* tetragonal Y3ScPt12 (#123): r²SCAN mean interband ε2 from 800 to 2500 nm 18
* rhombohedral La3Pt8Sb (#160): r²SCAN mean interband ε2 from 800 to 2500 nm 36
* Pd5Pt4Au (P4/mmm): r²SCAN mean interband ε2 from 800 to 2500 nm 53
* tetragonal SrTcPH (#129): r²SCAN mean interband ε2 from 800 to 2500 nm 9.0
* tetragonal Zr4NbAl3 (#123): r²SCAN mean interband ε2 from 800 to 2500 nm 39
* cubic KLi4Ag3F12 (#204): r²SCAN mean interband ε2 from 800 to 2500 nm 0.05
* Ca2YZrAs4 (P2/m): r²SCAN mean interband ε2 from 800 to 2500 nm 14
* orthorhombic Zr2CuGeSi3 (#63): r²SCAN mean interband ε2 from 800 to 2500 nm 33
* monoclinic Zr2Te3 (#15): r²SCAN+rVV10 mean interband ε2 from 800 to 2500 nm 16
* rhombohedral Tb4ZrAl15 (#166): r²SCAN mean interband ε2 from 800 to 2500 nm 44
* monoclinic Sc6PtP2S3 (#12): r²SCAN mean interband ε2 from 800 to 2500 nm 24
* La2RuIr3Ge4 (P-4m2): r²SCAN mean interband ε2 from 800 to 2500 nm 31